Crystal & Space group & Functional & Band-gap shift per unit pressure [meV/GPa] & Theoretical volume deformation potential of the band gap a$_V$ [eV] & Theoretical volume deformation potential of the minimum direct band gap [eV] & log-log slope of magnetic moment versus volume & Bulk modulus of elasticity [GPa] \\
\hline
Tl$_3$CoCl$_5$ & I4/mcm & r2SCAN+U+rVV10 & -169 & 4.07 & 3.93 & 0.01 & 24.2 \\